Calculated properties

Crystal  Symmetry  Theory  Electronic permittivity by r2SCAN  measured
Ba3Sr4O7 (barium strontium oxide)  #71  r2SCAN meta-GGA  3.70  -
TlInCl2 (thallium indium chloride)  #225  r2SCAN meta-GGA  5.82  -
YPtSb  F-43m  r2SCAN meta-GGA  17.91  -
Li6MoN4 (lithium molybdenum nitride)  #137  r2SCAN meta-GGA  4.71  -
La2O4SiTe  #57  r2SCAN meta-GGA  5.54  -
Al2HfO5  P2/m  r2SCAN meta-GGA  2.97  -
Br2Cl2Cs2Sr  #139  r2SCAN meta-GGA  2.54  -
Na2PbI4 (sodium lead iodide)  #139  r2SCAN meta-GGA  4.91  -
In2SSe2  #166  r2SCAN meta-GGA  8.87  -
CaZn2N2 (calcium zinc nitride)  #164  r2SCAN meta-GGA  6.97  -
AgAl3S5 (silver aluminum sulfide)  #1  r2SCAN meta-GGA  4.90  -
γ-silver(I) iodide  -  r2SCAN meta-GGA  4.71  electronic permittivity 4.9 (zincblende)
Ba3Ge2O4Te3  #160  r2SCAN meta-GGA  4.87  -
lead squarate  #123  r2SCAN meta-GGA  4.23  -
fergusonite LuNbO4  C2/c  r2SCAN meta-GGA  4.62  -
CaIn3P3 (calcium indium phosphide)  #156  r2SCAN meta-GGA  10.03  -